Simulation summary

* InWO4Cl (C2/m, no. 12): r2SCAN calculated minimum direct energy gap 4.64 eV, calculated fundamental gap including spin–orbit effects 4.61 eV
* BaNd2PtO5 (P4/mbm): HSE06 (remark: 4f levels left out) calculated minimum direct energy gap 3.95 eV, calculated fundamental gap including spin–orbit effects 3.64 eV, calculated minimum vertical band gap in the presence of SOC 3.78 eV
* C2H8Hg3NSb3Se8 (Aem2, no. 39): HSE06 calculated minimum direct energy gap 2.47 eV, calculated fundamental gap including spin–orbit effects 2.39 eV, calculated minimum vertical band gap in the presence of SOC 2.39 eV
* ordered Sr0.8Ca0.2H2 (R-3m, no. 166): HSE06 calculated minimum direct energy gap 3.81 eV, calculated fundamental gap including spin–orbit effects 1.59 eV
* Sc2Sn2O5 (Pcca): r²SCAN+rVV10 calculated minimum direct energy gap 1.84 eV
* TiTaN3 (C2/m, no. 12): r2SCAN calculated minimum direct energy gap 1.81 eV
* BaCa2Y6O12 (P-6, no. 174): HSE06 calculated minimum direct energy gap 4.59 eV
* CeOBr2 (P63/mmc, no. 194): HSE06+D3 calculated minimum direct energy gap 2.13 eV, mass density 5.88 g cm⁻³, energy above the convex hull of competing phases 82 meV/atom